Simulation summary

Q: What does r2SCAN+U give for Cu2 O4 Pu1 (I4₁/a, No. 88)?
A: The magnetic moment is 0.00 μB per formula unit.

Q: What does revTPSS give for B20 FeGe (P2₁3, No. 198)?
A: The total magnetic moment is 1.0 μB per formula unit.